We ran r²SCAN+rVV10 on PtGe(001) (Pnma) deposited on Cu₂CdSiTe₄(103) (I-42m) (remark: this method failed a lab check: work of separation) and found that its work per unit area to separate the interface into two free surfaces is 1.08 J m⁻². When Mo₃Ga(100) (Pm-3n) deposited on AlN(10-10) (P6₃mc) is calculated with r²SCAN+rVV10 (remark: this method failed a lab check: work of separation), the work per unit area to separate the interface into two free surfaces is 2.92 J m⁻².